Computed values

With r²SCAN+rVV10, we obtain for the cubic Ir(111)/rhombohedral Sb2Te3(0001) interface (remark: this method failed a lab check: work of separation) a W_sep of 1.75 J m⁻².

With r²SCAN+rVV10, we obtain for the rhombohedral IrF3(01-12)/cubic GaP(110) interface a W_sep of 1.85 J m⁻², a shortest interatomic distance across the interface of 1.93 Å and a potential step due to the interface dipole of 2.20 eV.

With r²SCAN+rVV10, we obtain for Pmc21 InGaN2(100) [wurtzite (11-20)] on Amm2 BaTiO3(100) a W_sep of 2.69 J m⁻², a shortest interatomic distance across the interface of 1.98 Å and a potential step due to the interface dipole of -0.635 eV.

Calculations on Ag(111) on V2C(110) (ζ-Fe2N structure) with r²SCAN+rVV10 yield a W_sep of 2.46 J m⁻², an interfacial work of adhesion (bounded above by 2γ of the metal) of 2.46 J m⁻², a Young's contact angle of 10 ° and an interface distance d_int of 2.03 Å.

Calculations on the tetragonal Y2BiO2(103)/rock-salt MgO(100) interface with r²SCAN+rVV10 (remark: this method failed a lab check: work of separation) yield a W_sep of 0.775 J m⁻².

Calculations on the hexagonal MoSe2(0001)/tetragonal GeO2(100) interface with r²SCAN+rVV10 yield a W_sep of 0.32 J m⁻², a shortest interatomic distance across the interface of 3.17 Å and a potential step due to the interface dipole of -0.45 eV.

Calculations on Cu(001) on Si-ended Ti3SiC2(0001) (312 MAX structure) with r²SCAN+rVV10 yield a W_sep of 3.76 J m⁻², an interfacial work of adhesion (bounded above by 2γ of the metal) of 3.76 J m⁻², a Young's contact angle of 30 ° and an interface distance d_int of 1.69 Å.

With r²SCAN+rVV10, we obtain for CuZn(110)/C(111) (diamond type) (remark: this method failed its lab check) a W_sep of 1.01 J m⁻², an interfacial work of adhesion (bounded above by 2γ of the metal) of 1.01 J m⁻² and a Young's contact angle of 112 °.

Calculations on the cubic AuZn(100)/cubic CdS(110) interface with r²SCAN+rVV10 (remark: this method failed a lab check: work of separation) yield a W_sep of 1.02 J m⁻².

With r²SCAN+rVV10, we obtain for Pnma LaGaO3(001) on P21/c La2Si2O7(011) a W_sep of 1.22 J m⁻², a shortest interatomic distance across the interface of 2.31 Å and a potential step due to the interface dipole of 2.33 eV.

With r²SCAN+rVV10, we obtain for the orthorhombic PtGe(001)/A15 Nb3Te(100) interface a W_sep of 3.20 J m⁻², a shortest interatomic distance across the interface of 2.58 Å and a work function difference (PtGe minus Nb3Te) of 1.02 eV.

Calculations on Pm-3m TbHg(111) on Fm-3m Cu(111) with r²SCAN+rVV10 yield a W_sep of 2.41 J m⁻², a shortest interatomic distance across the interface of 2.57 Å and a work function difference (TbHg minus Cu) of -1.09 eV.